Within r2SCAN, ordered Ba<sub>0.5</sub>Sr<sub>0.5</sub>AgSeF [P4mm] is found to have an Ag RMS displacement per axis at 0 K of 0.051 Å, a Ba RMS displacement per axis at 0 K of 0.038 Å, a Sr RMS displacement per axis at 0 K of 0.044 Å, a Se RMS displacement per axis at 0 K of 0.045 Å and a F RMS displacement per axis at 0 K of 0.065 Å.